At the r2SCAN level, BaAu2SnSe4 (space group P422) shows a total magnetic moment per atom of 0.00 μ_B/atom.
According to PBEsol, Cu7Fe (space group Fm-3m) (remark: not the ground state) has a total magnetic moment per atom of 0.31 μ_B/atom.
According to r2SCAN+U, BaMnF6 (space group R-3m) has a total magnetic moment per atom of 0.38 μ_B/atom.
According to r2SCAN+rVV10, Na3Pu3SbSe8 (space group R-3m) has a total magnetic moment per atom of 0.93 μ_B/atom.
At the r2SCAN level, TiNi12Al3 (space group P4/mmm) shows a total magnetic moment per atom of 0.16 μ_B/atom.
According to r2SCAN, CoRh5Ir6 (space group Immm) has a total magnetic moment per atom of 0.00 μ_B/atom.
At the r2SCAN+rVV10 level, Ag2CuSbTe4 (space group I-42m) shows a total magnetic moment per atom of 0.00 μ_B/atom.
At the OFR2 level, CoNi4Be (space group P4/mmm) (remark: the magnetic order is undecided) shows a total magnetic moment per atom of 0.00 μ_B/atom.